W6PdZn in P4/mmm was studied in PET-OMAD-S (machine-learned potential), where its volume of the conventional unit cell equals 121.1 Å³ and its number of formula units Z equals 1.

Ta4Nb3Co6 in R-3m was studied in r2SCAN, where its volume of the conventional unit cell (hexagonal axes) equals 556.5 Å³ and its number of formula units Z equals 3.

Within PET-OMat-S (machine-learned potential), Mn2FeNi2CoAl2 in P-4m2 is found to have a volume of the conventional unit cell (8 atoms) of 94.39 Å³ and a volume per atom of 11.80 Å³.

Within PBEsol, CuSbTeSe in R3m is found to have a volume of the conventional unit cell (hexagonal axes, Z = 3) of 311.0 Å³.

Li4TaBiNb2O12 in R3 was studied in MACE-MPA-0 (machine-learned potential), where its volume of the conventional unit cell (hexagonal axes) equals 682.0 Å³, its number of formula units Z equals 3 and its volume per atom equals 11.37 Å³.

Within PBEsol, Ba2ScTaO6 in P4/mmm is found to have a volume of the conventional unit cell (10 atoms) of 138.7 Å³ and a volume per atom of 13.87 Å³.

Within OFR2, RbPbRhF6 in F-43m is found to have a volume of the conventional unit cell of 517.5 Å³ and a number of atoms in the cell of 36.

Within r2SCAN, MgMn5P3 in Cmcm is found to have a volume of the conventional unit cell of 551.5 Å³ and a number of formula units Z of 4.

Ge4Bi3SbTe10 in Pm was studied in PET-OMat-S (machine-learned potential), where its volume of the conventional unit cell equals 607.0 Å³ and its number of atoms in the cell equals 18.

Within r2SCAN, BaSnZnSb2 in Cmc21 is found to have a volume of the conventional unit cell of 635.7 Å³ and a number of atoms in the cell of 20.

tetragonal Mn2Sb in P4/nmm was studied in SevenNet-l3i5 (machine-learned potential), where its volume of the conventional unit cell equals 99.79 Å³ and its number of atoms in the cell equals 6.

In2PAs in P-4m2 was studied in PET-MAD-S 1.6 (machine-learned potential), where its volume of the conventional unit cell equals 216.3 Å³ and its number of formula units Z equals 2.

Within r2SCAN, Rh2InSi in Pmmn is found to have a volume of the conventional unit cell of 131.4 Å³, a number of formula units Z of 2 and a volume per atom of 16.43 Å³.

MoTi2SnS8 in P3m1 was studied in rVV10, where its volume of the conventional unit cell (Z = 1) equals 247.0 Å³.

paraelectric LiNbO3 was studied in r2SCAN, where its volume of the conventional unit cell (hexagonal axes) equals 318.8 Å³, its number of atoms in the cell equals 30 and its volume per atom equals 10.63 Å³.

Within r2SCAN, Y6ScS8 in Fm-3m is found to have a volume of the conventional unit cell (Z = 4) of 1324 Å³ and a volume per atom of 22.06 Å³.

SiSe2 in P63/mmc was studied in rVV10, where its volume of the conventional unit cell (6 atoms) equals 128.7 Å³.

Ca2H3Cl in P-3m1 was studied in r2SCAN+D3(BJ), where its volume of the conventional unit cell equals 81.94 Å³ and its number of formula units Z equals 1.

CaPt3Ge in P4/nmm was studied in r2SCAN+rVV10, where its volume of the conventional unit cell (Z = 2) equals 181.9 Å³.

WAl3 in Pm-3m was studied in r2SCAN, where its volume of the conventional unit cell equals 59.87 Å³ and its number of formula units Z equals 1.

ordered ZnS0.6Se0.4 in R3m was studied in Stillinger-Weber (force field), where its volume of the conventional unit cell (hexagonal axes) equals 630.6 Å³ and its number of atoms in the cell equals 30.

Within r2SCAN, BaSrAg8Zn2 in P-6m2 is found to have a volume of the conventional unit cell of 259.4 Å³ and a number of formula units Z of 1.

TaNb in R-3m was studied in HSE06, where its volume of the conventional unit cell (hexagonal axes) equals 331.4 Å³, its number of formula units Z equals 9 and its volume per atom equals 18.41 Å³.

Pd3Zn in P4/mmm was studied in LDA, where its volume of the conventional unit cell (Z = 1) equals 54.76 Å³.